Calculated properties

| Crystal | Space group | Case | Method | Mobility of electrons at 900 K by AMSET [cm²/(V s)] | Mobility of electrons at 900 K by AMSET along the second-best axis [cm²/(V s)] | Share of polar phonons in the pure crystal's scattering of electrons at 900 K [%] | Rate at which polar phonons scatter electrons in the pure crystal at 900 K [per ps] | Mobility with 10¹⁹ electrons per cm³ at 900 K by AMSET [cm²/(V s)] | Conductivity with 10¹⁹ electrons per cm³ at 900 K by AMSET [S/cm] |
|---|---|---|---|---|---|---|---|---|---|
| double perovskite Ba2ZnMoO6 | - | temperature: 900, bands: hse06, carriers: electrons, doping: 19 | AMSET without the carriers' screening of phonons (r²SCAN's bands fitted to HSE06's, with spin-orbit coupling) | 1 | 1 | 100 | 943.6 | 1 | 1 |
| Mo4SiO8 | F-43m | temperature: 900, bands: hse06, carriers: electrons, doping: 19 | AMSET without the carriers' screening of phonons (r²SCAN's bands fitted to HSE06's, with spin-orbit coupling) | 9 | 9 | 91 | 153.3 | 7 | 12 |